Computed values

With HSEsol, we obtain for InO [I4/mmm, no. 139] an E_form of -1.42 eV per atom. Calculations on Cs3ScBi2 [Ibam] with r²SCAN+rVV10 yield an effective electron mass in the a direction of 0.34 m0, an electron effective mass along the b axis of 0.45 m0 and a conduction-band effective mass along c of 0.48 m0.